Simulation summary

Formula	Symmetry	System	Theory	Remark	Result
potassium hafnium hydride K2HfH6	P-62m	Nb replacing Hf	r2SCAN with HSE06 band edges	-	charge-state transition level (+/0) referenced to the VBM 3.79 eV; donor ionization energy (+/0) 1.09 eV; acceptor ionization energy (0/-) 4.15 eV; charge-state transition level (0/-) under the CBM 0.73 eV
bismuth tetrathiophosphate	Ibca	S self-interstitial	r2SCAN+rVV10 with HSE06 band edges	-	charge-state transition level (2+/0) referenced to the VBM 1.23 eV; charge-state transition level (2+/0) under the CBM 1.05 eV; charge-state transition level (0/2-) referenced to the VBM 2.11 eV; charge-state transition level (0/2-) under the CBM 0.18 eV
LiO5TeV	P2_12_12_1	O-site vacancy, site at 0.18 0.68 0.08, multiplicity 4, Wyckoff letter a	DD-RSH-CAM	further charges may be stable	charge-state transition level (2+/+) referenced to the VBM 1.68 eV; charge-state transition level (2+/+) under the CBM 3.57 eV
calcium titanium oxide Ca2TiO4	Pnma	Al replacing Ti	r2SCAN with HSE06 band edges	further charges may be stable	acceptor ionization energy (0/-) 1.96 eV; charge-state transition level (0/-) under the CBM 3.87 eV
ordered Hf0.5Zr0.5O2	Pc	W replacing Hf complexed with Y replacing Zr, atomically ordered alloy	r²SCAN	-	charge-state transition level (+/0) referenced to the VBM 2.58 eV; acceptor ionization energy (0/-) 3.02 eV; charge-state transition level (-/2-) referenced to the VBM 4.24 eV; charge-state transition level (2-/3-) referenced to the VBM 4.15 eV
BiSb3Te6	R3m	Sb-site vacancy, site at 0 0 0.6, multiplicity 3, Wyckoff letter a	r2SCAN+rVV10 with HSE06 band edges	-	acceptor ionization energy (0/-) 0.00 eV; charge-state transition level (0/-) under the CBM 0.54 eV; charge-state transition level (-/2-) referenced to the VBM 0.00 eV; charge-state transition level (-/2-) under the CBM 0.53 eV; charge-state transition level (2-/3-) referenced to the VBM 0.01 eV; charge-state transition level (2-/3-) under the CBM 0.53 eV
AsCd2P3Sn2	C2	As-site vacancy	DD-RSH-CAM	-	charge-state transition level (+/0) referenced to the VBM 0.40 eV; donor ionization energy (+/0) 0.60 eV; acceptor ionization energy (0/-) 0.64 eV; charge-state transition level (0/-) under the CBM 0.36 eV
barium gallium selenide BaGa2Se4	Cccm	Ga self-interstitial	DD-RSH-CAM	further charges may be stable	charge-state transition level (3+/+) referenced to the VBM 0.37 eV; charge-state transition level (3+/+) under the CBM 3.08 eV; charge-state transition level (+/0) referenced to the VBM 3.38 eV; donor ionization energy (+/0) 0.06 eV
alpha-gallium mononitride	-	As replacing N complexed with C replacing N	r²SCAN	-	charge-state transition level (3+/2+) referenced to the VBM -0.61 eV; charge-state transition level (2+/+) referenced to the VBM -0.35 eV; charge-state transition level (+/0) referenced to the VBM 0.38 eV; acceptor ionization energy (0/-) 1.01 eV
bixbyite In2O3	Ia-3	O vacancy	PBE0	-	charge-state transition level (2+/+) referenced to the VBM 2.93 eV
zinc-blende GaAs	F-43m	interstitial C	DD-RSH-CAM	-	charge-state transition level (2+/+) referenced to the VBM 0.02 eV; charge-state transition level (2+/+) under the CBM 1.51 eV; charge-state transition level (+/0) referenced to the VBM 0.58 eV; donor ionization energy (+/0) 0.94 eV
CdCu2S2Se2Si	C2	Mg replacing Cu	HSE	-	charge-state transition level (+/0) referenced to the VBM 1.84 eV; donor ionization energy (+/0) 0.02 eV
AgInSeTe	Cc	F replacing Se	HSE	-	charge-state transition level (+/0) referenced to the VBM 0.91 eV; donor ionization energy (+/0) 0.01 eV
AgInP2Se6	P-31c	As replacing Se	HSE	-	charge-state transition level (+/0) referenced to the VBM 0.11 eV; donor ionization energy (+/0) 1.33 eV; acceptor ionization energy (0/-) 0.86 eV; charge-state transition level (0/-) under the CBM 0.59 eV
Ba4In2Se5Te2	P4/mbm	F replacing Te	r2SCAN+rVV10 with HSE06 band edges	-	charge-state transition level (+/-) referenced to the VBM 1.26 eV; charge-state transition level (+/-) under the CBM 1.41 eV; charge-state transition level (-/2-) referenced to the VBM 2.21 eV; charge-state transition level (-/2-) under the CBM 0.46 eV; charge-state transition level (2-/3-) referenced to the VBM 2.29 eV; charge-state transition level (2-/3-) under the CBM 0.38 eV
CdInSbTe	R3m	Sb-on-Te antisite defect	DD-RSH-CAM	-	acceptor ionization energy (0/-) 0.03 eV; charge-state transition level (0/-) under the CBM 0.95 eV
monoclinic hafnium(IV) oxide	-	Ba replacing Hf complexed with Ti replacing Hf	PBE0	the host may rearrange around Ba_Hf–Ti_Hf(0)	charge-state transition level (0/2-) referenced to the VBM 2.09 eV
GaPoBr	P21/c	Sn on Ga's site	HSE	-	charge-state transition level (+/0) referenced to the VBM 1.28 eV; donor ionization energy (+/0) 0.91 eV; acceptor ionization energy (0/-) 1.51 eV; charge-state transition level (0/-) under the CBM 0.69 eV
Ag6Mo10O33	P-1	interstitial Ag	DD-RSH-CAM	further charges may be stable	charge-state transition level (+/0) referenced to the VBM 3.29 eV; donor ionization energy (+/0) 0.96 eV
BaO9Te4	C2/c	Ba self-interstitial	HSE	further charges may be stable	charge-state transition level (2+/0) referenced to the VBM 2.93 eV; charge-state transition level (2+/0) under the CBM 1.37 eV
ordered In0.5Al0.5Sb	I-42d	C replacing Sb	HSE	-	acceptor ionization energy (0/-) 0.03 eV; charge-state transition level (0/-) under the CBM 1.30 eV
CdZn4Te4Se	Imm2	N on Te's site, site 4d at 0 0.3 0.28	HSE	-	acceptor ionization energy (0/-) 0.04 eV; charge-state transition level (0/-) under the CBM 1.98 eV
Cd2ZnTe2Se	Cmc21	Zn vacancy	DD-RSH-CAM	-	charge-state transition level (0/2-) referenced to the VBM 0.89 eV; charge-state transition level (0/2-) under the CBM 1.31 eV
arsenic(V) fluoride	I4/m	F-site vacancy, Wyck. 8h, x/a = 0.07, y/b = 0.26, z/c = 0	r2SCAN+rVV10 with HSE06 band edges	By its imaginary polar vibration the perfect crystal would distort at 0 K, and these numbers are for the undistorted form	charge-state transition level (+/0) referenced to the VBM 4.26 eV; donor ionization energy (+/0) 2.46 eV; acceptor ionization energy (0/-) 4.52 eV; charge-state transition level (0/-) under the CBM 2.20 eV